First-principles data

compound & symmetry & system & functional & calculated band gap [eV] \\
\hline
SrPbS2 & R-3m & - & evGW0@r²SCAN & 2.72 \\
TiMoCN & I$\bar{4}$m2 & using the TiNbCN cell parameters & HSE03 & 0.00 \\
YRhF7 & P21/c & - & DFT-HSE06 & 2.34 \\
Eu2SF2 & P-3m1 & - & DFT-HSE06 & 2.18 \\
MgBiO3 & R-3 & +2% biaxial strain in the (10-10) plane, other dimensions held & HISS & 2.48 \\
Co$_{2}$Pd$_{2}$Cu$_{3}$ & Imm2 & uniaxially strained by +2% along [100] & DFT-PBEsol & 0.00 \\
Zr5Se4 & I4/m & - & DFT-HSE06 & 0.00 \\
zircon-type ScAsO4 & I41/amd & - & DFT-r2SCAN & 4.70 \\
BaPbTi$_{2}$O$_{6}$ & Amm2 & - & G0W0 with spin-orbit coupling & 3.63 \\
C$_{13}$H$_{21}$NO$_{3}$ & P2$_{1}$ & - & DFT-HSE06 & 4.84 \\
RbAu2F7 & C2/c & - & DFT-HSE06 & 3.94 \\
MoV$_{2}$TaC$_{4}$ & R3m & - & DFT-HSE06 & 0.00 \\
Ir$_{8}$Pd & I4/mmm & - & DFT-r2SCAN & 0.00 \\
HfTi$_{2}$GeO$_{8}$ & Imm2 & using the HfSn$_{2}$GeO$_{8}$ cell parameters & DFT-r2SCAN & 1.73 \\
B$_{3}$PAsSb & Cm & - & DFT-HSE06 & 1.30 \\
ordered K$_{0.5}$Li$_{0.5}$HgF$_{4}$ & P$\bar{1}$ & - & DFT-HSE06 & 2.30 \\